Calculated properties

Formula & Symmetry & System & Functional & Remark & Result \\
\hline
dithorium oxide phosphate (Th$_2$O(PO$_4$)$_2$) & Cmce, #64 & n-type conduction & r²SCAN+SOC & The electrons are so heavy that they may hop rather than move in bands, which the calculation assumes & 600 K Seebeck coefficient when doped to 1e+18 carriers per cubic centimeter -814 uV/K; 600 K Seebeck coefficient when doped to 1e+19 carriers per cubic centimeter -616 uV/K; 600 K Seebeck coefficient when doped to 1e+20 carriers per cubic centimeter -418 uV/K; 600 K Seebeck coefficient when doped to 1e+21 carriers per cubic centimeter -226 uV/K \\
Sr4As2O & I4/mmm & electrons & r²SCAN+SOC & - & 600 K Seebeck coefficient when doped to 1e+18 carriers per cubic centimeter -450 uV/K; 600 K Seebeck coefficient when doped to 1e+19 carriers per cubic centimeter -257 uV/K; 600 K Seebeck coefficient when doped to 1e+20 carriers per cubic centimeter -99 uV/K \\
Lu$_2$O$_4$Zn & C2/m, #12 & p-type conduction & r²SCAN+SOC & - & 600 K Seebeck coefficient when doped to 1e+18 carriers per cubic centimeter 798 uV/K; 600 K Seebeck coefficient when doped to 1e+19 carriers per cubic centimeter 600 uV/K; 600 K Seebeck coefficient when doped to 1e+20 carriers per cubic centimeter 404 uV/K; 600 K Seebeck coefficient when doped to 1e+21 carriers per cubic centimeter 218 uV/K \\
lithium aluminum nitride (Li$_3$AlN$_2$) & Ia$\bar{3}$, #206 & p-type conduction & r²SCAN+SOC & - & 600 K Seebeck coefficient when doped to 1e+18 carriers per cubic centimeter 804 uV/K; 600 K Seebeck coefficient when doped to 1e+19 carriers per cubic centimeter 606 uV/K; 600 K Seebeck coefficient when doped to 1e+20 carriers per cubic centimeter 408 uV/K; 600 K Seebeck coefficient when doped to 1e+21 carriers per cubic centimeter 209 uV/K \\